DFT results

Within r2SCAN, CaCu6Ge2 [C2/m] is found to have a volume of the conventional unit cell of 280.3 Å³ and a number of atoms in the cell of 18.
Within BLYP, TiRhCuAl [F-43m] is found to have a cell volume V of 236.2 Å³ and a number of atoms in the cell of 16.
Within PBE, IrCoSi2 [Pmc21] is found to have a unit cell volume of 103.2 Å³, a number of formula units Z of 2 and a volume per atom of 12.90 Å³.
Within PBE, CrTaO4 [Cmmm] is found to have a volume of the unit cell of 132.8 Å³ and a number of formula units Z of 2.